Calculated properties

## Ca4SrS5(100) surface (C2/m), 17.5 Å thick layer
GGA-PBEsol results
surface electron affinity: 2.98 eV

## beta-PtO2(100) surface (Pnnm), 11.2 Å thick layer
mTASK results
work function: 6.54 eV

## Cu2YErO2S2 (P4mm)
r²SCAN results
electron mass (in the ab plane): 0.31 m_e
electron mass (along c): 0.59 m_e

## Sc6CO5 (C2/m)
r²SCAN results
states at the Fermi level: 0.30 per eV per atom

## Ga2AgMg (I4/mmm)
r²SCAN results
field gradient Vzz (Mg): 0.11 ×10²¹ V/m²
field gradient's asymmetry (Mg): 0.00
quadrupole coupling size (Mg): 0.549 MHz
highest NQR line (Mg): 0.165 MHz

## Bi6O7Cl3F (Pnma)
r²SCAN results
field gradient Vzz (F): 4.96 ×10²¹ V/m²
field gradient's asymmetry (F): 0.25

## (C8H14N2)Cl2 (P-1)
r2SCAN+rVV10 results
distance to the next valence band: 0.23 eV

## perovskite YScO3(001) with a tetragonal SmSF(001) overlayer
r2SCAN+rVV10 results
work of separation: 1.13 J/m²
shortest distance across: 2.26 Å
interface dipole: 1.19 eV

## InRu4Hf3 (R-3m)
r²SCAN results
energy of formation: -0.71 eV/atom

## H as an interstitial at the interface of TiN(001) on Si(001), 1.35×10¹⁴ per cm²
r²SCAN results
remark: an idealized interface; this method failed its lab check
electron barrier: 0.52 eV
hole barrier: 0.26 eV

## Pt5CdAs (P4/mmm)
r²SCAN results
colour CIELAB (L*): 85
colour CIELAB (a*): -2
colour CIELAB (b*): 4
colour CIELAB (C*): 4

## Ti3InN (Pm-3m)
r²SCAN results
mean phonon frequency (Ti): 220 cm-1
mean phonon frequency (In): 137 cm-1
mean phonon frequency (N): 496 cm-1